Calculated properties

SrCaCo4Ga3B (C2) by DFT-HSE06 (remark: doubtful: it includes the strain energy of another functional's geometry) => energy of mixing from SrCaCo4Ga4 and SrCaCo4B4 in the F222 structure 11.11 meV/atom